First-principles data

Bi4 Hf2 Ni4 Zr1 (No. 121), electron transport by HSE06 + spin-orbit coupling -> maximum PF/τ at 300 K with a Seebeck coefficient of at least 100 μV/K in magnitude 10 ×10¹⁰ W/(m K² s), maximum PF/τ at 600 K with a Seebeck coefficient of at least 100 μV/K in magnitude 34 ×10¹⁰ W/(m K² s)
Ga5 Gd3 O12 (No. 230) by r2SCAN -> ΔE to next VB (same spin) 0.00 eV
Ni2 P1 Pd1 (No. 63) by r2SCAN -> σ_abs/V for a small spherical nanoparticle in water at λ = 400–700 nm 19 μm²/μm³, σ_abs/V for a small spherical nanoparticle in water at λ = 700–1350 nm 5.1 μm²/μm³
C2H6Hg2O6S2 (No. 15), at 6 GPa by rVV10 -> harmonic mean of the directional hole effective masses 1.464 m₀